GGA-PBE predicts that orthorhombic PbMoCSn (Pmm2) has a conventional cell volume (Z = 1) of 89.87 Å³ and a volume per atom of 22.47 Å³.